| compound | space group | functional | resistivity–mean free path product along the worst axis [×10⁻¹⁶ Ω m²] |
|---|---|---|---|
| Ba2Ga4SnGe3 | P-4m2 | r2SCAN | 112 |
| Au$_{4}$Si$_{2}$Y$_{3}$ | C2/m | r2SCAN | 38.0 |
| Sn$_{2}$Y$_{3}$Zn$_{9}$ | Immm | r2SCAN | 24.7 |
| C$_{2}$Hf$_{6}$N$_{3}$O | C2/m | r2SCAN | 21.6 |
| GeTe$_{2}$Y$_{3}$ | C2/c | r2SCAN+rVV10 | 30.2 |
| LaYIrGa | Amm2 | r2SCAN | 28.2 |
| Ga$_{2}$Zn$_{7}$ | P$\bar{3}$1m | r2SCAN | 9.32 |
| ordered NiSeBr$_{0.5}$Cl$_{0.5}$ | Pmm2 | r2SCAN+rVV10 | 62.6 |